Simulation summary

When Rh₄Zr₃ in R3̄ is calculated with r²SCAN, the average on-site IFC (Zr) is 142 N/m and the average on-site IFC (Rh) is 112 N/m.